With the study of a defect in HSE06 (with r2SCAN+rVV10's lattice and size correction), we obtain for H in an interstitial position in antifluorite Be2C a donor level below the CBM (HSE06) of 0.44 eV, a defect acceptor charge transition level (CTL) relative to E_V from the HSE06 hybrid functional of 1.48 eV, a min(E_T − E_V, E_C − E_T) for the deepest defect level in HSE06 of 0.44 eV and a HSE06 ΔE_form(H_i, q = +1) at the top of the valence band with the chemical potential taken from H2 gas of 2.19 eV. Calculations on In2YRbCl6 [R3] with r2SCAN+rVV10 (remark: has imaginary modes) yield a most negative vibrational frequency of the lattice of -11 cm-1, a phonon cutoff frequency of 286 cm-1 and a maximum longitudinal phonon frequency at the Gamma point of 286 cm-1. Calculations on H in an interstitial position in CuSrSb [P63/mmc] with r2SCAN+rVV10 with HSE06 band edges yield a (0/1-) defect level above the top of the valence band of 0.01 eV and a (0/1-) defect level below the bottom of the conduction band of 0.40 eV. With r2SCAN + SOC, we obtain for CB electrons in Ca3SiO5 [P63mc] an absolute Seebeck coefficient S(T = 300 K) at doping level N = 1e+18 cm⁻³ of -403 μV K⁻¹, an absolute Seebeck coefficient S(T = 300 K) at doping level N = 1e+19 cm⁻³ of -212 μV K⁻¹ and an absolute Seebeck coefficient S(T = 300 K) at doping level N = 1e+20 cm⁻³ of -69 μV K⁻¹. With r2SCAN meta-GGA, we obtain for Bi2Pd3 [Ibam] an ε″ (interband, 0.5 eV) of 86, an ε″ (interband, 0.75 eV) of 75, an ε″ (interband, 1 eV) of 48, an ε″ (interband, 1.25 eV) of 33, an ε″ (interband, 1.5 eV) of 26 and an ε″ (interband, 2 eV) of 19. Calculations on In2YCaTe4 [P2/m] with r2SCAN+rVV10 yield an unscreened plasma energy of the conduction electrons of 1.74 eV, a lowest principal unscreened plasma frequency of 1.36 eV, an energy of the lowest plasmon mode of 14.19 eV, a solar absorptance of an opaque sample of 67 %, a visible transmittance T_vis at a film thickness of 10 nm of 44 % and a width of the hyperbolic frequency range of 0.00 eV. Calculations on Ga11Y3 [Immm] with r2SCAN meta-GGA yield an atomic volume of 18.9 Å³ per atom. Calculations on YNbNi2Sn2 [Pmn21] with r2SCAN meta-GGA yield a splitting of the top two valence bands of 0.00 eV. With r2SCAN+U, we obtain for MnNiDy2O6 double perovskite (T/K = 300) a lattice thermal conductivity of 7.3 W/mK, a lattice thermal conductivity without isotope scattering of 7.3 W/mK, a lattice thermal conductivity of a polycrystal with 100 nm grains of 4.3 W/mK, a thermal diffusivity of the lattice of 2.4 mm²/s, a constant-volume heat capacity of 2.97 MJ/(m³ K) and a heat-capacity-weighted anharmonic linewidth (% of frequency) of 1.7. Calculations on Sr3Ga2N4 [Pnna] with r2SCAN meta-GGA yield a bulk elastic modulus of 89 GPa. Calculations on Sb2O6S [P21212] with r2SCAN and r2SCAN+rVV10 (remark: signs depend on the cell's orientation) yield a r41 (ionic) of -3.35 pm/V, a r52 (ionic) of -3.04 pm/V and a r63 (ionic) of -0.67 pm/V. Calculations on Cd4Na3F12 [Im-3] with r2SCAN meta-GGA yield an unscreened plasma energy of the conduction electrons of 1.62 eV, an energy of the lowest plasmon mode of 1.08 eV, an above-plasmon transparency window width of 0.33 eV, a solar absorptance of an opaque sample of 85 %, a visible transmittance T_vis at a film thickness of 10 nm of 97 % and an average interband ε₂ between 800 and 2500 nm of 0.44. With r2SCAN meta-GGA, we obtain for Mg5Pt2 [Ibam] a volume-normalized absorption cross section of a small nanosphere in water (400–700 nm) of 22 μm²/μm³ and a volume-normalized absorption cross section of a small nanosphere in water (700–1350 nm) of 3.5 μm²/μm³. Calculations on Pt2ScLaGe2 [P-3m1] with r2SCAN, with independent particles yield an extinction coefficient k of the film at 193 nm of 2.00, a film refractive index at 193 nm of 1.71 and a thickness needed to block 193 nm light to OD 3 of 54 nm. With PBEsol+D3, we obtain for cubic CdTe (-1.6% [110] uniaxial strain) a lowest zone-centre optic mode frequency (negative when imaginary) of 155.9 cm-1. With r2SCAN meta-GGA, we obtain for Ga3Au4MgSr2 [P-4m2] (remark: metallic, and in good metals electrons carry most of the heat) a ratio of bulk to shear moduli (K/G) of 3.72, a speed of sound (longitudinal) of 3.28 km s⁻¹, a v_t of 1.46 km s⁻¹, a Debye-averaged speed of sound of 1.64 km s⁻¹, a θ_D of 175 K and a minimum phonon thermal conductivity of 0.44 W/mK.